1. SrIrIn4 [Pmma]: r2SCAN 44 component of the elastic stiffness tensor in Voigt notation 48.5 GPa, 55 component of the elastic stiffness tensor in Voigt notation 36.6 GPa, 66 component of the elastic stiffness tensor in Voigt notation 49.9 GPa
2. AgBi<sub>2</sub>O<sub>4</sub> [P4/ncc, No. 130]: r2SCAN 11 component of the elastic stiffness tensor in Voigt notation 51.7 GPa, 12 component of the elastic stiffness tensor in Voigt notation 46.5 GPa, 13 component of the elastic stiffness tensor in Voigt notation 22.9 GPa, 33 component of the elastic stiffness tensor in Voigt notation 99.5 GPa, 44 component of the elastic stiffness tensor in Voigt notation 11.4 GPa, 66 component of the elastic stiffness tensor in Voigt notation 48.3 GPa
3. α-P<sub>3</sub>N<sub>5</sub> [C2/c, No. 15]: r2SCAN 11 component of the elastic stiffness tensor in Voigt notation 312 GPa, 12 component of the elastic stiffness tensor in Voigt notation 107 GPa, 13 component of the elastic stiffness tensor in Voigt notation 88.8 GPa, 22 component of the elastic stiffness tensor in Voigt notation 214 GPa, 23 component of the elastic stiffness tensor in Voigt notation 126 GPa, 33 component of the elastic stiffness tensor in Voigt notation 238 GPa
4. YAu<sub>6</sub>Al [C2/m, No. 12]: r2SCAN 44 component of the elastic stiffness tensor in Voigt notation 33.7 GPa, 55 component of the elastic stiffness tensor in Voigt notation 23.8 GPa, 66 component of the elastic stiffness tensor in Voigt notation 27.2 GPa, 15 component of the elastic stiffness tensor in Voigt notation -26.6 GPa, 25 component of the elastic stiffness tensor in Voigt notation 6.1 GPa, 35 component of the elastic stiffness tensor in Voigt notation 10.1 GPa
5. NH<sub>4</sub>La(C<sub>2</sub>O<sub>4</sub>)(SO<sub>4</sub>)·H<sub>2</sub>O [P2<sub>1</sub>/c, No. 14]: r²SCAN+rVV10 44 component of the elastic stiffness tensor in Voigt notation 27.2 GPa, 55 component of the elastic stiffness tensor in Voigt notation 21.8 GPa, 66 component of the elastic stiffness tensor in Voigt notation 19.7 GPa, 15 component of the elastic stiffness tensor in Voigt notation -12.2 GPa, 25 component of the elastic stiffness tensor in Voigt notation 4.7 GPa, 35 component of the elastic stiffness tensor in Voigt notation -2.7 GPa
6. BeAlSiO4(OH) [P21/c]: r2SCAN 44 component of the elastic stiffness tensor in Voigt notation 109 GPa, 55 component of the elastic stiffness tensor in Voigt notation 115 GPa, 66 component of the elastic stiffness tensor in Voigt notation 82.7 GPa, 15 component of the elastic stiffness tensor in Voigt notation 16.8 GPa, 25 component of the elastic stiffness tensor in Voigt notation 16.3 GPa, 35 component of the elastic stiffness tensor in Voigt notation -10.3 GPa
7. La5Si2Sb [I4/mcm]: r2SCAN 11 component of the elastic stiffness tensor in Voigt notation 107 GPa, 12 component of the elastic stiffness tensor in Voigt notation 33.9 GPa, 13 component of the elastic stiffness tensor in Voigt notation 35.1 GPa, 33 component of the elastic stiffness tensor in Voigt notation 61.4 GPa, 44 component of the elastic stiffness tensor in Voigt notation 23.2 GPa, 66 component of the elastic stiffness tensor in Voigt notation 24.4 GPa
8. CuWO<sub>4</sub> [P2<sub>1</sub>/c, No. 14]: r2SCAN 46 component of the elastic stiffness tensor in Voigt notation -58.5 GPa
9. Zr2Ni7 [C2/m]: r2SCAN 44 component of the elastic stiffness tensor in Voigt notation 79.1 GPa, 55 component of the elastic stiffness tensor in Voigt notation 61.9 GPa, 66 component of the elastic stiffness tensor in Voigt notation 83.4 GPa, 15 component of the elastic stiffness tensor in Voigt notation -15.8 GPa, 25 component of the elastic stiffness tensor in Voigt notation 26.1 GPa, 35 component of the elastic stiffness tensor in Voigt notation -3.6 GPa
10. CaRhTeO<sub>6</sub> [P-31c, No. 163]: r2SCAN 11 component of the elastic stiffness tensor in Voigt notation 254 GPa, 12 component of the elastic stiffness tensor in Voigt notation 118 GPa, 13 component of the elastic stiffness tensor in Voigt notation 64.7 GPa, 33 component of the elastic stiffness tensor in Voigt notation 115 GPa, 44 component of the elastic stiffness tensor in Voigt notation 48.4 GPa, 15 component of the elastic stiffness tensor in Voigt notation 10.9 GPa
11. Zr<sub>4</sub>PS<sub>5</sub> [C2/m, No. 12]: r2SCAN 44 component of the elastic stiffness tensor in Voigt notation 58.1 GPa, 55 component of the elastic stiffness tensor in Voigt notation 30.1 GPa, 66 component of the elastic stiffness tensor in Voigt notation 45.4 GPa, 15 component of the elastic stiffness tensor in Voigt notation 4.2 GPa, 25 component of the elastic stiffness tensor in Voigt notation -12.2 GPa, 35 component of the elastic stiffness tensor in Voigt notation -13.6 GPa
12. MoAs<sub>2</sub> [C2/m, No. 12]: r2SCAN 11 component of the elastic stiffness tensor in Voigt notation 322 GPa, 12 component of the elastic stiffness tensor in Voigt notation 68.6 GPa, 13 component of the elastic stiffness tensor in Voigt notation 86.0 GPa, 22 component of the elastic stiffness tensor in Voigt notation 239 GPa, 23 component of the elastic stiffness tensor in Voigt notation 95.0 GPa, 33 component of the elastic stiffness tensor in Voigt notation 296 GPa
13. Mg<sub>8</sub>Rh<sub>2</sub>In [C2/m, No. 12]: r2SCAN 44 component of the elastic stiffness tensor in Voigt notation 21.0 GPa, 55 component of the elastic stiffness tensor in Voigt notation 18.6 GPa, 66 component of the elastic stiffness tensor in Voigt notation 3.8 GPa, 15 component of the elastic stiffness tensor in Voigt notation -13.1 GPa, 25 component of the elastic stiffness tensor in Voigt notation 18.5 GPa, 35 component of the elastic stiffness tensor in Voigt notation 6.3 GPa
14. Cu<sub>2</sub>Zn<sub>3</sub>Al [Fddd, No. 70]: r2SCAN 11 component of the elastic stiffness tensor in Voigt notation 159 GPa, 12 component of the elastic stiffness tensor in Voigt notation 99.3 GPa, 13 component of the elastic stiffness tensor in Voigt notation 80.0 GPa, 22 component of the elastic stiffness tensor in Voigt notation 160 GPa, 23 component of the elastic stiffness tensor in Voigt notation 93.8 GPa, 33 component of the elastic stiffness tensor in Voigt notation 201 GPa
15. TlPaS3 [R-3]: r²SCAN+rVV10 11 component of the elastic stiffness tensor in Voigt notation 66.8 GPa, 12 component of the elastic stiffness tensor in Voigt notation 47.6 GPa, 13 component of the elastic stiffness tensor in Voigt notation 22.1 GPa, 33 component of the elastic stiffness tensor in Voigt notation 23.1 GPa, 44 component of the elastic stiffness tensor in Voigt notation 9.0 GPa, 14 component of the elastic stiffness tensor in Voigt notation -1.2 GPa
16. GaSn<sub>2</sub>Bi [I-42d, No. 122]: r²SCAN+rVV10 11 component of the elastic stiffness tensor in Voigt notation 63.8 GPa, 12 component of the elastic stiffness tensor in Voigt notation 34.6 GPa, 13 component of the elastic stiffness tensor in Voigt notation 33.6 GPa, 33 component of the elastic stiffness tensor in Voigt notation 65.3 GPa, 44 component of the elastic stiffness tensor in Voigt notation 27.9 GPa, 66 component of the elastic stiffness tensor in Voigt notation 28.4 GPa